Calculated properties

tetragonal Ca₂SbVO₆ in I4/m by DFT (LDA) (remark: another spin order may be lower) -> net magnetic moment 1.60 μB/formula unit